First-principles data

| formula | symmetry | system | method | remark | result |
|---|---|---|---|---|---|
| Rh<sub>5</sub>Ni<sub>6</sub>Mn | Immm | - | r2SCAN meta-GGA | - | net moment 1.14 μB per atom |
| BeSeO<sub>3</sub>·H<sub>2</sub>O | P2<sub>1</sub>2<sub>1</sub>2<sub>1</sub> | Be<sub>i</sub> center | r2SCAN with HSE06 band edges | - | transition level above valence band (+2/+1) 2.49 eV; transition level below conduction band (+2/+1) 4.09 eV; transition level above valence band (+1/0) 2.88 eV; transition level below conduction band (+1/0) 3.69 eV; transition level above valence band (0/-1) 4.21 eV; transition level below conduction band (0/-1) 2.37 eV |
| MnTiN | P4/mmm | double counting: fixed, bands: r2scan, kelvin: 600 | r2SCAN+DMFT at 600 K with a fixed double counting | - | magnetic ions' share of the states at the poorer edge of the gap by DMFT, taken as 0 if there is no gap or a wide band sets it 0.00 % |
| 1T-CrSe<sub>2</sub> | - | - | r2SCAN+rVV10 | - | mean phonon frequency (Cr) 184 cm-1; mean phonon frequency (Se) 143 cm-1 |
| Al<sub>4</sub>GaCa<sub>5</sub>Si<sub>5</sub> | P-6m2 | - | r2SCAN meta-GGA | - | absorption of a small sphere in water (400 to 700 nm) 13 μm²/μm³; absorption of a small sphere in water (700 to 1350 nm) 9.5 μm²/μm³ |
| Sn<sub>2</sub>InCuO<sub>6</sub> | R3 | - | MACE-MPA-0 (machine-learned potential) | without LO-TO splitting | top optical phonon 565 cm⁻¹ |
| GaIn<sub>3</sub>PdSr | Cm | uniaxially strained by -1.5% along [010], zero transverse strain | DFT (PBEsol) | - | calculated band gap 0.00 eV |
| MgIn2GeN4 | I-42m | -1.5% biaxial strain in the (100) plane, other dimensions held | PET-OMAD-S (machine-learned potential) | - | lowest optical phonon at the zone centre (negative if imaginary) 135.0 cm⁻¹ |
| In<sub>7</sub>Pd<sub>2</sub>Sc | I4/mmm | - | r2SCAN meta-GGA | - | quadrupole coupling size (Pd) 19.7 MHz; highest NQR line (Pd) 5.91 MHz |
| HfSi<sub>23</sub>O<sub>48</sub> | C2/m | - | r2SCAN0 | - | calculated band gap 7.56 eV |
| Na5PuO6 | C2/m, monoclinic | - | r2SCAN meta-GGA | without LO-TO splitting | top optical phonon 663 cm⁻¹ |
| Al<sub>7</sub>Ag<sub>4</sub> | P1 | Zn<sub>Ag</sub> center (site 2 of 4), 1 of 12 replaced | WC | - | density of states within about 0.4 eV of the Fermi level 0.300 states/eV per atom |
| FeGe2 | I4/mcm | double counting: fixed, bands: pbesol, kelvin: 600 | PBEsol+DMFT at 600 K with a fixed double counting | - | magnetic ions' share of the states at the poorer edge of the gap by DMFT, taken as 0 if there is no gap or a wide band sets it 0.00 % |
| TiGeTe6 | C2/m | neutral Te vacancy, site 4i at 0.35 0 0.98, Te-rich | r2SCAN+rVV10 | - | defect formation energy 0.67 eV |
| ordered Hf<sub>0.875</sub>Ti<sub>0.125</sub>O<sub>2</sub> | P-1 | electron transport | HSE06 hybrid DFT | The electrons are so heavy that they may hop rather than move in bands, which the calculation assumes | Seebeck coefficient at 900 K (doping 1e+18 per cm³) -813 μV/K; Seebeck coefficient at 900 K (doping 1e+19 per cm³) -615 μV/K; Seebeck coefficient at 900 K (doping 1e+20 per cm³) -416 μV/K; Seebeck coefficient at 900 K (doping 1e+21 per cm³) -215 μV/K |
| bonattite (CuSO<sub>4</sub>·3H<sub>2</sub>O) | - | - | r2SCAN+U+rVV10 | - | mean spins with what they induce (Cu) 1 μB |
| LiMnF<sub>4</sub>·H<sub>2</sub>O | Pnma | - | r2SCAN+U shifted to the HSE06 gap | - | refractive index at long wavelengths 1.54; electronic permittivity 2.36; refractive index at 589 nm 1.57; birefringence at long wavelengths 0.040; birefringence at 589 nm 0.027; Abbe number 23 |
| Zn<sub>2</sub>HgCdTe<sub>4</sub> | P-42m | - | PBEsol+D3(BJ) | - | energy of formation -0.24 eV per atom |
| AgSb<sub>3</sub>S<sub>6</sub> | P2<sub>1</sub>/m | - | r2SCAN meta-GGA | - | energy of formation -0.17 eV per atom |
| La2ZnIrO6 | P21/c | - | PBEsol+U | without LO-TO splitting | top optical phonon 661 cm⁻¹ |
| SrHfSi3O9 | P-6c2 | - | r2SCAN meta-GGA | - | electron Frohlich coupling 2.77; electron polaron binding 176 meV; electron polaron mass 0.92 m_e; hole Frohlich coupling 7.84; mean longitudinal polar phonon 61 meV |
| In<sub>5</sub>AgTe<sub>4</sub>Se<sub>4</sub> | P-42m | - | r2SCAN+rVV10 | - | field gradient Vzz (Ag) -1.21 ×10²¹ V/m²; field gradient's asymmetry (Ag) 0.00; field gradient Vzz (Te) -39.5 ×10²¹ V/m²; field gradient's asymmetry (Te) 0.22; field gradient Vzz (Se) -16.1 ×10²¹ V/m²; field gradient's asymmetry (Se) 0.02 |
| Y3CoO6 | Cmc21 | - | r2SCAN+U and HSE06 | - | elastic constant (C44) 56.0 GPa; elastic constant (C55) 37.4 GPa; elastic constant (C66) 40.7 GPa |
| CrCo5 | Amm2 | - | MACE-MPA-0 (machine-learned potential) | - | lowest optical phonon at the zone centre (negative if imaginary) 118.8 cm⁻¹ |